DFT results

According to DFT-PBE, O6SnSr2Zr (space group Amm2, orthorhombic) has a conventional cell volume (20 atoms) of 284.7 Å³.

At the PET-OMAD-S (machine-learned potential) level, GaN3Sc2 (space group P3m1, trigonal) shows a conventional cell volume of 79.54 Å³, a number of atoms in the cell of 6 and a volume per atom of 13.26 Å³.

According to HSE06+D3(BJ), S4Se6Sn4Ti (space group P3m1, trigonal) has a conventional cell volume of 341.1 Å³ and a number of formula units Z of 1.

At the MACE-MPA-0+D3(BJ) (machine-learned potential) level, As2BrClHf4O4 (space group P1, triclinic) shows a conventional cell volume of 191.0 Å³ and a number of atoms in the cell of 12.

According to DFT-r2SCAN, Co4ScZn (space group F-43m, cubic) has a conventional cell volume of 309.1 Å³, a number of formula units Z of 4 and a volume per atom of 12.88 Å³.

At the DFT-r2SCAN level, 2H-CdI2 shows a conventional cell volume of 114.7 Å³ and a number of formula units Z of 1.

At the r2SCAN+U level, CaF4Ti (space group I41/amd, tetragonal) shows a conventional cell volume of 297.8 Å³ and a number of atoms in the cell of 24.

According to PET-OMat-S (machine-learned potential), CSc8Si5 (space group I-4, tetragonal) has a conventional cell volume (28 atoms) of 522.3 Å³.